Computed values

r2SCAN+rVV10 run on CaAg₂F₆ in P1̄, triclinic finished: vibrational Helmholtz free energy at 50 K = 43 meV/atom, vibrational Helmholtz free energy at 100 K = 41 meV/atom, vibrational Helmholtz free energy at 200 K = 27 meV/atom, vibrational Helmholtz free energy at 298 K = 4 meV/atom, vibrational Helmholtz free energy at 600 K = -109 meV/atom, vibrational Helmholtz free energy at 1000 K = -316 meV/atom
r2SCAN run on Cd₄Be₃Si₃O₁₂S in P4̄3n, cubic finished: vibrational Helmholtz free energy at 50 K = 86 meV/atom, vibrational Helmholtz free energy at 100 K = 84 meV/atom, vibrational Helmholtz free energy at 200 K = 76 meV/atom, vibrational Helmholtz free energy at 298 K = 61 meV/atom, vibrational Helmholtz free energy at 600 K = -17 meV/atom, vibrational Helmholtz free energy at 1000 K = -172 meV/atom
r2SCAN run on YScS₃ in Pnma, orthorhombic finished: vibrational Helmholtz free energy at 50 K = 39 meV/atom, vibrational Helmholtz free energy at 100 K = 36 meV/atom, vibrational Helmholtz free energy at 200 K = 21 meV/atom, vibrational Helmholtz free energy at 298 K = -4 meV/atom, vibrational Helmholtz free energy at 600 K = -123 meV/atom, vibrational Helmholtz free energy at 1000 K = -339 meV/atom
r2SCAN run on BaErCuS₃ in Cmcm, orthorhombic finished: vibrational Helmholtz free energy at 50 K = 31 meV/atom, vibrational Helmholtz free energy at 100 K = 26 meV/atom, vibrational Helmholtz free energy at 200 K = 6 meV/atom, vibrational Helmholtz free energy at 298 K = -24 meV/atom, vibrational Helmholtz free energy at 600 K = -161 meV/atom, vibrational Helmholtz free energy at 1000 K = -402 meV/atom
r2SCAN run on Y3TaO7 in C2221 finished: vibrational Helmholtz free energy at 50 K = 62 meV/atom, vibrational Helmholtz free energy at 100 K = 60 meV/atom, vibrational Helmholtz free energy at 200 K = 51 meV/atom, vibrational Helmholtz free energy at 298 K = 33 meV/atom, vibrational Helmholtz free energy at 600 K = -58 meV/atom, vibrational Helmholtz free energy at 1000 K = -235 meV/atom
r2SCAN run on NbFeRuGa in F4̄3m, cubic finished: vibrational Helmholtz free energy at 50 K = 37 meV/atom, vibrational Helmholtz free energy at 100 K = 35 meV/atom, vibrational Helmholtz free energy at 200 K = 22 meV/atom, vibrational Helmholtz free energy at 298 K = -2 meV/atom, vibrational Helmholtz free energy at 600 K = -118 meV/atom, vibrational Helmholtz free energy at 1000 K = -330 meV/atom
r2SCAN run on BaIrF6 in R-3 finished: vibrational Helmholtz free energy at 50 K = 49 meV/atom, vibrational Helmholtz free energy at 100 K = 46 meV/atom, vibrational Helmholtz free energy at 200 K = 31 meV/atom, vibrational Helmholtz free energy at 298 K = 7 meV/atom, vibrational Helmholtz free energy at 600 K = -106 meV/atom, vibrational Helmholtz free energy at 1000 K = -313 meV/atom
r2SCAN run on LiLa₂HO₃ in Immm, orthorhombic finished: vibrational Helmholtz free energy at 50 K = 72 meV/atom, vibrational Helmholtz free energy at 100 K = 70 meV/atom, vibrational Helmholtz free energy at 200 K = 60 meV/atom, vibrational Helmholtz free energy at 298 K = 42 meV/atom, vibrational Helmholtz free energy at 600 K = -49 meV/atom, vibrational Helmholtz free energy at 1000 K = -223 meV/atom
r2SCAN run on YCo(CN)₆ in P6₃/mmc, hexagonal finished: vibrational Helmholtz free energy at 50 K = 110 meV/atom, vibrational Helmholtz free energy at 100 K = 108 meV/atom, vibrational Helmholtz free energy at 200 K = 98 meV/atom, vibrational Helmholtz free energy at 298 K = 81 meV/atom, vibrational Helmholtz free energy at 600 K = -2 meV/atom, vibrational Helmholtz free energy at 1000 K = -162 meV/atom
r2SCAN run on PbIn₂S₄ in Pnma, orthorhombic finished: vibrational Helmholtz free energy at 50 K = 30 meV/atom, vibrational Helmholtz free energy at 100 K = 25 meV/atom, vibrational Helmholtz free energy at 200 K = 3 meV/atom, vibrational Helmholtz free energy at 298 K = -30 meV/atom, vibrational Helmholtz free energy at 600 K = -172 meV/atom, vibrational Helmholtz free energy at 1000 K = -420 meV/atom
r2SCAN run on alpha-Ga4GeO8 in C2/m finished: vibrational Helmholtz free energy at 50 K = 75 meV/atom, vibrational Helmholtz free energy at 100 K = 74 meV/atom, vibrational Helmholtz free energy at 200 K = 67 meV/atom, vibrational Helmholtz free energy at 298 K = 54 meV/atom, vibrational Helmholtz free energy at 600 K = -22 meV/atom, vibrational Helmholtz free energy at 1000 K = -177 meV/atom
r2SCAN run on Tm₂CdS₄ thiospinel finished: vibrational Helmholtz free energy at 50 K = 33 meV/atom, vibrational Helmholtz free energy at 100 K = 29 meV/atom, vibrational Helmholtz free energy at 200 K = 10 meV/atom, vibrational Helmholtz free energy at 298 K = -20 meV/atom, vibrational Helmholtz free energy at 600 K = -153 meV/atom, vibrational Helmholtz free energy at 1000 K = -389 meV/atom
r2SCAN run on Co₅Al₄Si in P4/mmm, tetragonal finished: vibrational Helmholtz free energy at 50 K = 52 meV/atom, vibrational Helmholtz free energy at 100 K = 51 meV/atom, vibrational Helmholtz free energy at 200 K = 42 meV/atom, vibrational Helmholtz free energy at 298 K = 25 meV/atom, vibrational Helmholtz free energy at 600 K = -68 meV/atom, vibrational Helmholtz free energy at 1000 K = -249 meV/atom
r2SCAN+U run on fairfieldite (Ca₂Mn(PO₄)₂·2H₂O) finished: vibrational Helmholtz free energy at 50 K = 131 meV/atom, vibrational Helmholtz free energy at 100 K = 130 meV/atom, vibrational Helmholtz free energy at 200 K = 124 meV/atom, vibrational Helmholtz free energy at 298 K = 112 meV/atom, vibrational Helmholtz free energy at 600 K = 46 meV/atom, vibrational Helmholtz free energy at 1000 K = -88 meV/atom
r2SCAN+U run on FeSc(AsO₄)₂ in I4̄m2, tetragonal finished: vibrational Helmholtz free energy at 50 K = 75 meV/atom, vibrational Helmholtz free energy at 100 K = 74 meV/atom, vibrational Helmholtz free energy at 200 K = 66 meV/atom, vibrational Helmholtz free energy at 298 K = 50 meV/atom, vibrational Helmholtz free energy at 600 K = -31 meV/atom, vibrational Helmholtz free energy at 1000 K = -193 meV/atom
r2SCAN+U+rVV10 run on TiOBr in Pmmn, orthorhombic finished: vibrational Helmholtz free energy at 50 K = 49 meV/atom, vibrational Helmholtz free energy at 100 K = 46 meV/atom, vibrational Helmholtz free energy at 200 K = 32 meV/atom, vibrational Helmholtz free energy at 298 K = 9 meV/atom, vibrational Helmholtz free energy at 600 K = -101 meV/atom, vibrational Helmholtz free energy at 1000 K = -305 meV/atom
r2SCAN run on MAX-phase Ta₂GaC finished: vibrational Helmholtz free energy at 50 K = 51 meV/atom, vibrational Helmholtz free energy at 100 K = 48 meV/atom, vibrational Helmholtz free energy at 200 K = 33 meV/atom, vibrational Helmholtz free energy at 298 K = 9 meV/atom, vibrational Helmholtz free energy at 600 K = -104 meV/atom, vibrational Helmholtz free energy at 1000 K = -310 meV/atom
r2SCAN run on InSbS₄ in Imma, orthorhombic finished: vibrational Helmholtz free energy at 50 K = 37 meV/atom, vibrational Helmholtz free energy at 100 K = 34 meV/atom, vibrational Helmholtz free energy at 200 K = 18 meV/atom, vibrational Helmholtz free energy at 600 K = -131 meV/atom, vibrational Helmholtz free energy at 1000 K = -353 meV/atom
r2SCAN+rVV10 run on AgVP₂Se₆ in P1, triclinic finished: vibrational Helmholtz free energy at 50 K = 33 meV/atom, vibrational Helmholtz free energy at 100 K = 28 meV/atom, vibrational Helmholtz free energy at 200 K = 7 meV/atom, vibrational Helmholtz free energy at 298 K = -25 meV/atom, vibrational Helmholtz free energy at 600 K = -165 meV/atom, vibrational Helmholtz free energy at 1000 K = -409 meV/atom
r2SCAN run on WMo in Fd-3m finished: vibrational Helmholtz free energy at 50 K = 34 meV/atom, vibrational Helmholtz free energy at 100 K = 31 meV/atom, vibrational Helmholtz free energy at 200 K = 16 meV/atom, vibrational Helmholtz free energy at 298 K = -10 meV/atom, vibrational Helmholtz free energy at 600 K = -134 meV/atom, vibrational Helmholtz free energy at 1000 K = -356 meV/atom
r2SCAN+U run on MnSc₂CrO₆ in P2₁/c, monoclinic finished: vibrational Helmholtz free energy at 50 K = 71 meV/atom, vibrational Helmholtz free energy at 100 K = 71 meV/atom, vibrational Helmholtz free energy at 200 K = 64 meV/atom, vibrational Helmholtz free energy at 298 K = 51 meV/atom, vibrational Helmholtz free energy at 600 K = -24 meV/atom, vibrational Helmholtz free energy at 1000 K = -179 meV/atom
r2SCAN run on Co₁₃Pt₃ in P6̄m2, hexagonal finished: vibrational Helmholtz free energy at 50 K = 32 meV/atom, vibrational Helmholtz free energy at 100 K = 29 meV/atom, vibrational Helmholtz free energy at 200 K = 12 meV/atom, vibrational Helmholtz free energy at 298 K = -16 meV/atom, vibrational Helmholtz free energy at 600 K = -145 meV/atom, vibrational Helmholtz free energy at 1000 K = -376 meV/atom
r2SCAN run on Rb₂Zn₃O₄ in C2/c, monoclinic finished: vibrational Helmholtz free energy at 50 K = 46 meV/atom, vibrational Helmholtz free energy at 100 K = 43 meV/atom, vibrational Helmholtz free energy at 200 K = 28 meV/atom, vibrational Helmholtz free energy at 298 K = 3 meV/atom, vibrational Helmholtz free energy at 600 K = -111 meV/atom, vibrational Helmholtz free energy at 1000 K = -321 meV/atom
r2SCAN run on TlCuHfS₃ in Cmcm, orthorhombic finished: vibrational Helmholtz free energy at 50 K = 30 meV/atom, vibrational Helmholtz free energy at 100 K = 24 meV/atom, vibrational Helmholtz free energy at 200 K = 1 meV/atom, vibrational Helmholtz free energy at 298 K = -33 meV/atom, vibrational Helmholtz free energy at 600 K = -180 meV/atom, vibrational Helmholtz free energy at 1000 K = -433 meV/atom
r2SCAN+rVV10 run on ZrP₂S₇ in Fddd, orthorhombic finished: vibrational Helmholtz free energy at 50 K = 51 meV/atom, vibrational Helmholtz free energy at 100 K = 49 meV/atom, vibrational Helmholtz free energy at 200 K = 36 meV/atom, vibrational Helmholtz free energy at 298 K = 14 meV/atom, vibrational Helmholtz free energy at 600 K = -92 meV/atom, vibrational Helmholtz free energy at 1000 K = -289 meV/atom
r2SCAN+U run on orthorhombic perovskite YCoO₃ finished: vibrational Helmholtz free energy at 50 K = 71 meV/atom, vibrational Helmholtz free energy at 100 K = 70 meV/atom, vibrational Helmholtz free energy at 200 K = 64 meV/atom, vibrational Helmholtz free energy at 298 K = 50 meV/atom, vibrational Helmholtz free energy at 600 K = -26 meV/atom, vibrational Helmholtz free energy at 1000 K = -182 meV/atom
r2SCAN+rVV10 run on AsS₂ in C2, monoclinic finished: vibrational Helmholtz free energy at 50 K = 39 meV/atom, vibrational Helmholtz free energy at 100 K = 35 meV/atom, vibrational Helmholtz free energy at 200 K = 16 meV/atom, vibrational Helmholtz free energy at 298 K = -12 meV/atom, vibrational Helmholtz free energy at 600 K = -138 meV/atom, vibrational Helmholtz free energy at 1000 K = -365 meV/atom
r2SCAN run on ScZr₂ in Cmcm, orthorhombic finished: vibrational Helmholtz free energy at 50 K = 27 meV/atom, vibrational Helmholtz free energy at 100 K = 23 meV/atom, vibrational Helmholtz free energy at 200 K = 3 meV/atom, vibrational Helmholtz free energy at 298 K = -29 meV/atom, vibrational Helmholtz free energy at 600 K = -170 meV/atom, vibrational Helmholtz free energy at 1000 K = -416 meV/atom
r2SCAN+rVV10 run on Rb₂Se₂ in P6̄2m, hexagonal finished: vibrational Helmholtz free energy at 50 K = 15 meV/atom, vibrational Helmholtz free energy at 100 K = 5 meV/atom, vibrational Helmholtz free energy at 200 K = -29 meV/atom, vibrational Helmholtz free energy at 298 K = -75 meV/atom, vibrational Helmholtz free energy at 600 K = -260 meV/atom, vibrational Helmholtz free energy at 1000 K = -566 meV/atom
r2SCAN+rVV10 run on BaAg₂SiSe₂S₂ in C2, monoclinic finished: vibrational Helmholtz free energy at 50 K = 30 meV/atom, vibrational Helmholtz free energy at 100 K = 24 meV/atom, vibrational Helmholtz free energy at 200 K = -1 meV/atom, vibrational Helmholtz free energy at 298 K = -37 meV/atom, vibrational Helmholtz free energy at 600 K = -188 meV/atom, vibrational Helmholtz free energy at 1000 K = -446 meV/atom
r2SCAN+rVV10 run on CrSiSe3 in R-3 finished: vibrational Helmholtz free energy at 50 K = 39 meV/atom, vibrational Helmholtz free energy at 100 K = 36 meV/atom, vibrational Helmholtz free energy at 200 K = 19 meV/atom, vibrational Helmholtz free energy at 298 K = -7 meV/atom, vibrational Helmholtz free energy at 600 K = -130 meV/atom, vibrational Helmholtz free energy at 1000 K = -351 meV/atom
r2SCAN run on Ba2SeO5 in I4mm finished: vibrational Helmholtz free energy at 50 K = 59 meV/atom, vibrational Helmholtz free energy at 100 K = 56 meV/atom, vibrational Helmholtz free energy at 200 K = 41 meV/atom, vibrational Helmholtz free energy at 298 K = 19 meV/atom, vibrational Helmholtz free energy at 600 K = -88 meV/atom, vibrational Helmholtz free energy at 1000 K = -284 meV/atom